Formula & Space group & Functional & Result \\
\hline
MgNiP2O7 & C2 & r²SCAN+U & average Bader volume of Mg 5.0 Å3; average Bader volume of Ni 9.4 Å3; average Bader volume of P 2.6 Å3; average Bader volume of O 13.8 Å3 \\
RbLuFeO$_3$ & Cmcm, No. 63 & r²SCAN+U & average Bader volume of Rb 26.2 Å3; average Bader volume of Lu 12.2 Å3; average Bader volume of Fe 10.9 Å3; average Bader volume of O 17.0 Å3 \\
Au8AlGe2 & Immm & r2SCAN meta-GGA & average Bader volume of Au 20.2 Å3; average Bader volume of Al 6.5 Å3; average Bader volume of Ge 15.7 Å3 \\
La2PdZn5 & Cmcm & r2SCAN meta-GGA & average Bader volume of La 22.8 Å3; average Bader volume of Pd 26.8 Å3; average Bader volume of Zn 18.1 Å3 \\
Y2SiO5 & Pnma & r2SCAN meta-GGA & average Bader volume of Y 12.2 Å3; average Bader volume of Si 2.8 Å3; average Bader volume of O 14.3 Å3 \\
La$_6$ON$_5$ & C2/m, No. 12 & r2SCAN meta-GGA & average Bader volume of La 20.2 Å3; average Bader volume of O 15.0 Å3; average Bader volume of N 16.9 Å3 \\
K$_2$Ag$_2$GeBr$_6$ & C2/m, No. 12 & r²SCAN+rVV10 & average Bader volume of K 23.2 Å3; average Bader volume of Ag 23.7 Å3; average Bader volume of Ge 17.4 Å3; average Bader volume of Br 38.4 Å3 \\
Ni2Pt6B & Fm-3m & r2SCAN meta-GGA & average Bader volume of Ni 10.9 Å3; average Bader volume of Pt 16.7 Å3; average Bader volume of B 4.4 Å3 \\
Li$_2$Mn(SO$_4$)$_2$·2H$_2$O & P2$_1$/c, No. 14 & r²SCAN+U+rVV10 & average Bader volume of Li 3.2 Å3; average Bader volume of Mn 10.1 Å3; average Bader volume of H 1.5 Å3; average Bader volume of S 3.5 Å3; average Bader volume of O 15.9 Å3 \\
YPd$_9$Al$_2$ & P4/mmm, No. 123 & r2SCAN meta-GGA & average Bader volume of Y 13.0 Å3; average Bader volume of Pd 17.4 Å3; average Bader volume of Al 7.5 Å3 \\
KHf$_2$S$_4$ & P2/m, No. 10 & r²SCAN+rVV10 & average Bader volume of K 21.2 Å3; average Bader volume of Hf 12.5 Å3; average Bader volume of S 29.4 Å3 \\
Ag$_8$Se$_2$S & Cm, No. 8 & r2SCAN meta-GGA & average Bader volume of Ag 18.4 Å3; average Bader volume of Se 23.8 Å3; average Bader volume of S 20.5 Å3 \\
C$_{22}$H$_{30}$NiS$_4$ & P$\bar{1}$, No. 2 & r²SCAN+rVV10 & average Bader volume of Ni 14.6 Å3; average Bader volume of C 10.3 Å3; average Bader volume of H 6.6 Å3; average Bader volume of S 23.4 Å3 \\
FeCo3 & P-1 & r2SCAN meta-GGA & average Bader volume of Fe 10.8 Å3; average Bader volume of Co 11.3 Å3 \\
YAgZn$_3$ & Cmcm, No. 63 & r2SCAN meta-GGA & average Bader volume of Y 17.2 Å3; average Bader volume of Ag 22.7 Å3; average Bader volume of Zn 17.7 Å3 \\
NaLuAs$_2$O$_7$ & C2, No. 5 & r2SCAN meta-GGA & average Bader volume of Na 8.9 Å3; average Bader volume of Lu 12.1 Å3; average Bader volume of As 7.6 Å3; average Bader volume of O 16.8 Å3 \\
FrRbAu$_4$P$_2$ & I$\bar{4}$m2, No. 119 & r²SCAN+rVV10 & average Bader volume of Fr 45.8 Å3; average Bader volume of Rb 32.8 Å3; average Bader volume of Au 32.9 Å3; average Bader volume of P 22.7 Å3 \\
MgAgAu2Zn2 & P-3m1 & r2SCAN meta-GGA & average Bader volume of Mg 5.7 Å3; average Bader volume of Ag 18.2 Å3; average Bader volume of Au 24.2 Å3; average Bader volume of Zn 13.1 Å3 \\
Rb$_2$BaNp$_2$O$_7$ & I4/mmm, No. 139 & r²SCAN+U & average Bader volume of Rb 26.5 Å3; average Bader volume of Ba 23.1 Å3; average Bader volume of Np 15.0 Å3; average Bader volume of O 15.7 Å3 \\
Ir$_2$Zn$_3$ & C2/m, No. 12 & r2SCAN meta-GGA & average Bader volume of Ir 18.1 Å3; average Bader volume of Zn 11.1 Å3 \\
Rh4AgZn5 & P4/mmm & r2SCAN meta-GGA & average Bader volume of Rh 16.3 Å3; average Bader volume of Ag 17.2 Å3; average Bader volume of Zn 10.9 Å3 \\
La$_2$PdAl & R3m, No. 160 & r2SCAN meta-GGA & average Bader volume of La 26.3 Å3; average Bader volume of Pd 29.6 Å3; average Bader volume of Al 19.2 Å3 \\
tetragonal Sc3AgN & I4/mcm, No. 140 & r2SCAN meta-GGA & average Bader volume of Sc 11.8 Å3; average Bader volume of Ag 35.7 Å3; average Bader volume of N 14.8 Å3 \\
Au$_3$InSn & Pmmn, No. 59 & r2SCAN meta-GGA & average Bader volume of Au 22.6 Å3; average Bader volume of In 18.7 Å3; average Bader volume of Sn 19.9 Å3 \\
Ca$_5$Zn$_2$Sn$_5$ & Immm, No. 71 & r2SCAN meta-GGA & average Bader volume of Ca 15.6 Å3; average Bader volume of Zn 21.6 Å3; average Bader volume of Sn 39.9 Å3 \\
ThCu$_2$Sn$_2$ & P4/nmm, No. 129 & r2SCAN meta-GGA & average Bader volume of Th 24.7 Å3; average Bader volume of Cu 16.0 Å3; average Bader volume of Sn 23.6 Å3 \\
Dy$_2$Co(SO$_4$)$_2$(TeO$_3$)$_2$ & P$\bar{1}$, No. 2 & r²SCAN+U & average Bader volume of Dy 13.2 Å3; average Bader volume of Co 8.8 Å3; average Bader volume of Te 19.2 Å3; average Bader volume of S 3.5 Å3; average Bader volume of O 14.6 Å3 \\
Sr$_8$Ni$_3$N$_8$ & C2/m, No. 12 & r2SCAN meta-GGA & average Bader volume of Sr 18.9 Å3; average Bader volume of Ni 18.5 Å3; average Bader volume of N 18.4 Å3 \\
HfNb$_3$O$_6$ & R$\bar{3}$, No. 148 & r2SCAN meta-GGA & average Bader volume of Hf 10.4 Å3; average Bader volume of Nb 12.2 Å3; average Bader volume of O 14.6 Å3 \\
CoNi$_3$Cu & R3m, No. 160 & r2SCAN meta-GGA & average Bader volume of Co 10.4 Å3; average Bader volume of Ni 10.8 Å3; average Bader volume of Cu 10.8 Å3 \\
Y$_4$GaTe$_3$ & P2/c, No. 13 & r²SCAN+rVV10 & average Bader volume of Y 17.2 Å3; average Bader volume of Ga 36.3 Å3; average Bader volume of Te 40.9 Å3 \\
AgAuSe & P2$_1$, No. 4 & r²SCAN+rVV10 & average Bader volume of Ag 19.2 Å3; average Bader volume of Au 23.7 Å3; average Bader volume of Se 25.0 Å3 \\